Simulation summary

| Formula | Space group | Functional | Effective mass of electrons in the (001) plane [m_0] | Effective electron mass in the c direction [m_0] |
|---|---|---|---|---|
| rhombohedral Al7Te10 | R32 | r²SCAN+rVV10 | 2.3 | 0.44 |